DFT results

[r2SCAN meta-GGA] Ca2CdAsSb [Cmc2_1, orthorhombic], on the lattice of Ca2MgAsSb: ⟨d_NN⟩ = 2.844 angstrom, ⟨d_NN⟩ (Cd site, 4-fold coordination) = 2.811 angstrom
[r2SCAN+rVV10] Au (111) on BaTe3 (100) (remark: this method failed a lab check: work of separation): work of separation W_sep = 0.928 J m⁻²
[r2SCAN meta-GGA] beta-tridymite SiO2 [P63/mmc]: ρ = 1.97 g/cm³, E_compound − E_competing phases = 24 meV/atom, cohesive energy per atom = 6.45 eV/atom; vs experiment: density = 2.2 g/cm³ (high tridymite, high-temperature form); SiO2 (phase not stated): cohesive energy = 6.43 eV per atom (heats of formation)
[r2SCAN+rVV10] Ni3B (011) on cubic ZnS (110) (remark: this method failed a lab check: work of separation): work of separation W_sep = 1.98 J m⁻²
[r2SCAN meta-GGA] Ca2ZrRuO6 (calcium zirconium ruthenium oxide) [P2_1/c, monoclinic], 99Ru Mössbauer spectrum: δ(Ru) relative to metallic Ru = -0.26 mm/s, quadrupolar coupling constant at the Ru nucleus = 1.30 mm/s, electric field gradient V_zz at Ru = 16.8 ×10²¹ V/m², Ru-site field-gradient asymmetry parameter = 0.36
[HSEsol] MgCuPtAl intermetallic [F-43m, cubic]: calculated energy band gap = 0.00 eV
[r2SCAN meta-GGA] Y2Cu4Ga3Al intermetallic [P-4m2, tetragonal]: 11 component of the elastic stiffness tensor in Voigt notation = 166 GPa, 12 component of the elastic stiffness tensor in Voigt notation = 53.3 GPa, 13 component of the elastic stiffness tensor in Voigt notation = 92.0 GPa, 33 component of the elastic stiffness tensor in Voigt notation = 140 GPa, 44 component of the elastic stiffness tensor in Voigt notation = 51.2 GPa, 66 component of the elastic stiffness tensor in Voigt notation = 44.4 GPa
[r2SCAN meta-GGA] Ba2Y3Si2O8F5 [Pba2, orthorhombic]: electric field gradient V_zz at Ba = 13.7 ×10²¹ V/m², Ba-site field-gradient asymmetry parameter = 0.67, Ba NQCC (absolute value) = 78.1 MHz, highest Ba NQR frequency = 41.9 MHz, electric field gradient V_zz at Si = -1.75 ×10²¹ V/m², Si-site field-gradient asymmetry parameter = 0.89